Ti2B3 (space group Cmcm) by PBEsol => volumetric mass density 4.65 g cm⁻³, Fermi-level density of states 0.29 per eV per atom
body-centered cubic Nb by LAK => DOS within ~0.2 eV of E_F 1.494 states/eV per atom, mean Fermi speed 5.552 10⁵ m/s, Hill-averaged shear modulus G_H 24.11 GPa, Hill-averaged Young's modulus 68.83 GPa, stiffness matrix element C11 222.2 GPa, stiffness matrix element C12 126.7 GPa [experimental value: shear modulus 37.5 GPa (bcc, polycrystal, 298 K, commercial purity), Young's modulus 103 GPa (wire), C11 247 GPa (single crystal, 300 K), C12 134 GPa (single crystal, 298 K, adiabatic)]
Fe3Ag (space group Pm-3m) by PBE => DOS within ~0.4 eV of E_F 0.922 states/eV per atom, spin polarisation of the electronic states near the Fermi level -63.33 %, largest single-site spin moment (m_max) 2.625 μ_B
BeZnSe2 (space group P3m1) by PET-MAD-S 1.6 (machine-learned potential) => softest optical mode frequency at q = 0 (negative if unstable) 75.39 cm^-1
rhombohedral C1 Ta1 Ti1 (space group R3m) by MACE-MPA-0 (machine-learned potential) => softest optical mode frequency at q = 0 (negative if unstable) 164.7 cm^-1
PbSbO2Br (space group Cmcm) by r2SCAN+rVV10 => net magnetic moment μ 0.00 μ_B/atom
cubic Li1 Ni2 Si1 (space group Fm-3m) by WC => DOS within ~0.2 eV of E_F 0.574 states/eV per atom, mean Fermi speed 5.196 10⁵ m/s
wurtzite ZnO, -1% biaxial strain in the (0001) plane by PBE => conduction-band effective mass 0.13 mₑ [experimental value: unstrained ZnO (wurtzite, P63mc): electron mass 0.27 m_e]